Calculated properties

formula	symmetry	case	theory	remark	result	experiment
SiS2O8	C2/c, monoclinic	-	r²SCAN+rVV10	-	density 2.66 g/cm³; energy above competing phases 68 meV/atom; cohesive energy 4.72 eV/atom	-
AmYN2	R-3m, rhombohedral	-	hybrid DFT (HSE06)	-	calculated band gap 0.00 eV	-
Sb2Se3(100) grown on AlInN2(100) [wurtzite (11-20)]	-	-	r²SCAN+rVV10	-	work of separation 1.01 J/m²; shortest distance across 2.14 Å; interface dipole 0.16 eV	-
PbZrBaO5	C2/c, monoclinic	-	HLE17	-	mean electron effective mass 0.49 m_e	-
alpha-MoMnO4	-	-	hybrid DFT (HSE06)	-	formation energy -2.03 eV/atom	formation enthalpy = -290.7 kcal/mol (298 K)
Co2KSe2	I4/mmm, tetragonal	-	DFT (r2SCAN)	-	rms displacement along one axis at 0 K (K) 0.066 Å; rms displacement along one axis at 0 K (Co) 0.047 Å; rms displacement along one axis at 0 K (Se) 0.043 Å	-
C20H12N2O8	P-1, triclinic	-	r²SCAN+rVV10	-	field gradient Vzz (N) -2.12 ×10²¹ V/m²; field gradient's asymmetry (N) 0.96; quadrupole coupling size (N) 1.05 MHz; highest NQR line (N) 1.04 MHz	-
TaSi3C4	P3m1, trigonal	-	MACE-MPA-0 (machine-learned potential)	-	lowest optical phonon at the zone centre (negative if imaginary) 94.85 cm⁻¹	-
HfAg3F7	Cm, monoclinic	silver monovacancy (V_Ag), Wyckoff 4b, (x, y, z) = (0.01, 0.21, 0.6)	hybrid DFT (HSE06)	further charges may be stable	transition level above valence band (0/-1) 0.80 eV; transition level below conduction band (0/-1) 2.69 eV	-
BiGeTe3	R-3, rhombohedral	-	r²SCAN+D4	-	formation energy -0.20 eV/atom	-
Pt5La3	C2/m, monoclinic	-	DFT (r2SCAN)	-	mean Bader charge (La) 1.59 e; mean Bader charge (Pt) -0.96 e	-
CuY2KS4	Cmcm, orthorhombic	(100)-oriented surface, top layer CuY2KS4, then CuY2KS4	DFT (r2SCAN)	-	tensile surface stress averaged over directions 0.3 N/m	-
SnAlBa2S5	Cmc2_1, orthorhombic	-	r²SCAN+rVV10	has imaginary modes; without LO-TO splitting	highest zone-center phonon frequency 480 cm-1	-
CrCo6Ga5	Cmmm	-	DFT (r2SCAN)	-	shear modulus 92 GPa; Young's modulus 236 GPa	-
In2Te3	C2/m, monoclinic	-	r²SCAN+rVV10	-	interband ε2 (0.5 eV) 5.9; interband ε2 (0.75 eV) 4.8; interband ε2 (1 eV) 6.2; interband ε2 (1.25 eV) 6.6; interband ε2 (1.5 eV) 6.9; interband ε2 (2 eV) 9.1	-
Sc3BN	R-3m	-	DFT (r2SCAN)	-	volume 15.1 Å³/atom	-
LiMnFeO4	Imma	at 300 K	r²SCAN+U	-	lattice thermal conductivity within one 100 nm grain (a) 11 W/(m K); lattice thermal conductivity within one 100 nm grain (b) 9.2 W/(m K); lattice thermal conductivity within one 100 nm grain (c) 8.9 W/(m K)	-
tetragonal TlSe	I4/mcm, tetragonal	-	r²SCAN+rVV10	-	elastic constant (C11) 47.6 GPa; elastic constant (C12) 19.2 GPa; elastic constant (C13) 18.6 GPa; elastic constant (C33) 74.7 GPa; elastic constant (C44) 13.5 GPa; elastic constant (C66) 13.6 GPa	-
Sc2TeO6	P321, trigonal	mobile electrons	r²SCAN + SOC	-	Seebeck coefficient at 900 K (doping 1e+18 per cm³) -642 μV/K; Seebeck coefficient at 900 K (doping 1e+19 per cm³) -444 μV/K; Seebeck coefficient at 900 K (doping 1e+20 per cm³) -252 μV/K; Seebeck coefficient at 900 K (doping 1e+21 per cm³) -98 μV/K	-
InPSb (31.25% Sb)/AlSb heterojunction, (001) orientation, at the in-plane lattice constant of InAs0.8125Sb0.1875	-	-	HSE06 + SOC	-	hole barrier from the first layer into the second 0.004 eV; calculated second layer's gap 1.536 eV	-
Cu2Cs3F7	I4/mmm, tetragonal	-	DFT (r2SCAN)	-	volume 17.2 Å³/atom	-
HfWSi	Ima2	-	PET-OMat-S (machine-learned potential)	-	bulk modulus 188 GPa	-
CoAsTe	Pbca, orthorhombic	-	r²SCAN + SOC	-	valence spin splitting 0.00 meV; valence spin splitting coefficient α 0.00 eV Å; conduction spin splitting 0.00 meV; conduction spin splitting coefficient α 0.00 eV Å	-
AgAlSiSe4	I-4	at 300 K	r²SCAN+rVV10	-	lattice thermal conductivity (a) 2.2 W/(m K); lattice thermal conductivity (b) 2.2 W/(m K); lattice thermal conductivity (c) 2.1 W/(m K)	-
Zn2PdTi	F-43m, cubic	-	DFT (r2SCAN)	-	volume 14.5 Å³/atom	-
SrZrO3	Pnma	-	DFT (r2SCAN)	-	density 5.42 g/cm³; energy above competing phases -38 meV/atom; cohesive energy 6.79 eV/atom	density = 5.48 g/cm³
Pt3PdHf4	Pm, monoclinic	-	DFT (r2SCAN)	-	bulk modulus 182 GPa	-
Sr2PtCuIn4	Amm2	-	DFT (r2SCAN)	-	interband ε2 (0.5 eV) 46; interband ε2 (0.75 eV) 39; interband ε2 (1 eV) 31; interband ε2 (1.25 eV) 27; interband ε2 (1.5 eV) 20; interband ε2 (2 eV) 16	-
BiCa2F	P2_1/c, monoclinic	self-localized hole	r²SCAN+rVV10	no self-trapped carrier was found	trapping energy 0.00 eV	-
CuCo2MnN	P4/mmm, tetragonal	-	DFT (r2SCAN)	-	net magnetic moment 1.33 μB/atom	-
baddeleyite-type HfO2	-	aluminum at the hafnium position complexed with calcium at the hafnium position (Al_Hf–Ca_Hf)	hybrid DFT (HSE06)	the host may rearrange around Al_Hf–Ca_Hf(0); the host may rearrange around Ca_Hf(0)	binding energy (positive if they attract) (between neutral defects) 1.18 eV	-
Ga4InPAs4	Cm, monoclinic	-	hybrid DFT (HSE06)	-	formation energy -0.44 eV/atom	-